Computed values

Within PBEsol+DMFT, Ti6HfAl in P-6m2 (+1% equibiaxial strain in (0001), other strain components zero) is found to have a largest lasting moment of a d shell in the paramagnet of 0.174 μB, a largest instantaneous moment of a d shell of 1.676 μB and a mass enhancement of the quasiparticles of 1.203. Within WC, CsPbInCl6 in P312 is found to have a calculated smallest direct gap of 3.607 eV. La21Mn8Sn7C12(110) surface in Fm-3m (2 Sn termination above 2 La and 5 La) was studied in DFT-r2SCAN, where its work function equals 3.09 eV. HgIn4As4Se in R3m was studied in DFT-HSE06, where its volume equals 28.7 Å³ per atom. Within DFT-HSE06, TlSrSeBr in R3m is found to have a calculated band gap of 3.09 eV. CsIF6 (cesium hexafluoroiodate(V)) in R-3 was studied in DFT-HSE06 (remark: doubtful: two programs disagree under PBEsol), where its mean distance to the nearest neighbour equals 2.130 Å. Rb2ZnSbH in P21/m was studied in r²SCAN+rVV10, where its distance to the next valence band equals 0.00 eV. Sr4AuO6 in R-3c was studied in DFT-r2SCAN, where its net magnetic moment equals 0.09 μB per atom. Nb3AlC in Cmcm was studied in DFT-r2SCAN, where its shear modulus equals 104 GPa and its Young's modulus equals 266 GPa. β-gold monoselenide in C2/m was studied in r²SCAN+rVV10, where its mean phonon frequency equals 131 cm-1, its Debye temperature of the mean phonon frequency equals 252 K, its widest phonon gap equals 34 cm-1, its zero point energy equals 24.4 meV/atom and its isochoric specific heat at 298 K equals 0.173 J/(g K). Within r²SCAN+U+rVV10 and HSE06, MoN2F5 in Immm is found to have an electronic permittivity of 2.14, an ionic permittivity of 2.28, a refractive index of 1.46, a birefringence of 0.034, a reflectance below the gap of 0.035 and an electronic polarisability of 8.44 Å³ per formula unit. Within r²SCAN+rVV10, Cs2HgSnS4 in P21/c is found to have a mean surface energy of the equilibrium shape of 0.22 J/m², a share of the equilibrium shape on its main form of face of 50 %, a flatness of the equilibrium shape of 1.11, an elongation of the equilibrium shape of 1.33, a sphericity of the equilibrium shape of 0.89 and a formation energy of a 5 nm particle of -0.836 eV per atom. NaBa3NbO6 in R-3c was studied in DFT-r2SCAN, where its vibrational free energy (50 K) equals 48 meV/atom, its vibrational free energy (100 K) equals 45 meV/atom, its vibrational free energy (200 K) equals 31 meV/atom, its vibrational free energy (298 K) equals 8 meV/atom, its vibrational free energy (600 K) equals -103 meV/atom and its vibrational free energy (1000 K) equals -307 meV/atom. Within DFT-HSE06, a Se_P center (site 5 of 5) in ordered Ga0.625Al0.375P0.625As0.375 in Pm (site fraction 1/10) is found to have a calculated widest gap near the Fermi level of 0.610 eV and a calculated gap between filled and empty levels of 0.000 eV. ordered NaRbTe0.5Se0.5 in Imma was studied in BEEF-vdW, where its calculated smallest direct gap equals 2.109 eV. Within DFT-r2SCAN, Cr2C in Pnnm is found to have a density of 6.06 g/cm³, an energy above competing phases of 13 meV/atom, a cohesive energy of 4.85 eV/atom and a states at Fermi level of 0.30 per eV per atom. Within optB88-vdW, Ta (tantalum) in Fd-3m is found to have a calculated band gap of 0.00 eV. As measured, Ta (phase not stated) has a band gap of 0 eV (a metal, no gap). Within DFT-PBEsol, Na substituting for Mg (site 1 of 3) in wadsleyite (Mg2SiO4) in Imma (1 in 8) is found to have a net spin moment of the cell of 1 μB and a largest spin moment on one atom of 0.203 μB. the rock-salt TbAs(100)/rock-salt LiI(100) interface was studied in r²SCAN+rVV10, where its shortest distance across equals 2.66 Å and its interface dipole equals 0.0742 eV. Ca2PdAu3In2 in P3m1 was studied in DFT-r2SCAN (remark: metallic, and in good metals electrons carry most of the heat), where its bulk over shear modulus equals 2.81, its longitudinal sound speed equals 3.46 km/s, its transverse sound speed equals 1.70 km/s, its mean sound speed equals 1.91 km/s, its Debye temperature equals 203 K and its minimum lattice thermal conductivity equals 0.49 W/(m K). CaI2·6H2O in P321 was studied in r²SCAN+rVV10 shifted to the HSE06 gap, where its refractive index at 589 nm (across c) equals 1.75 and its refractive index at 589 nm (along c) equals 1.70. ordered TiGe0.25Si1.75(223) surface in P-1 was studied in DFT-r2SCAN, where its surface energy equals 1.57 J/m². Within DFT-r2SCAN, a Se_O center in melt-quenched amorphous ZrO2 (site-averaged, E_F at the VBM, chemical potentials from trigonal Se and O2 molecules) (remark: the same calculation in HSE06 failed its lab check; a learned potential made the glass) is found to have a formation energy (charge +2) of 1.71 eV, a formation energy (charge +1) of 3.60 eV, a formation energy (charge 0) of 4.82 eV and a formation energy (charge -1) of 8.54 eV. Within PET-OMat-S (machine-learned potential), GaAlS3 in Cc is found to have a volume of 22.8 Å³ per atom. Sr3Ti2HfO9 in P-3m1 was studied in DFT-PBEsol, where its mean electron effective mass equals 0.59 electron masses. Li6NClF2 in C2/m was studied in DFT-r2SCAN, where its calculated band gap equals 2.34 eV. Within r²SCAN+rVV10, C8H12F6N3P in P-1 is found to have an electrons per atom (filled shells, C 2p) of 2.8, a band centre from the valence band top (filled shells, C 2p) of -4.51 eV, an electrons per atom (filled shells, H 1s) of 0.7, a band centre from the valence band top (filled shells, H 1s) of -5.02 eV, an electrons per atom (filled shells, P 3p) of 0.8 and a band centre from the valence band top (filled shells, P 3p) of -7.41 eV. Within DFT-r2SCAN, Sc4MgGa5 in P4/mmm is found to have an absorption of a small sphere in water (400 to 700 nm) of 13 μm²/μm³ and an absorption of a small sphere in water (700 to 1350 nm) of 4.0 μm²/μm³. Ba2Cu3Se2O2 in I4/mmm was studied in DFT-PBEsol, where its formation energy equals -1.32 eV per atom. Within DFT-r2SCAN, Bi6ScNb3O18 in P1 is found to have a nearest neighbours (Nb–O) of 1.82 Å, a nearest neighbours (Sc–O) of 1.98 Å and a nearest neighbours (Bi–O) of 2.14 Å. Within DFT-r2SCAN, La4ZnIn in C2/m is found to have a plasma frequency of 3.44 eV, a rms Fermi velocity of 4.34 ×10⁵ m/s, a resistivity times mean free path of 19.4 ×10⁻¹⁶ Ω m², a lowest plasma frequency of 2.86 eV, a highest plasma frequency of 3.73 eV and a resistivity times mean free path along best axis of 16.4 ×10⁻¹⁶ Ω m². Within DFT-r2SCAN, CsAgSnF6 in P312 is found to have a shear modulus of 5.1 GPa, a Young's modulus of 14.2 GPa, a Poisson ratio of 0.39, a density of 4.04 g/cm³, a hydrostatic bulk modulus of 20.0 GPa and a universal anisotropy index of 5.6.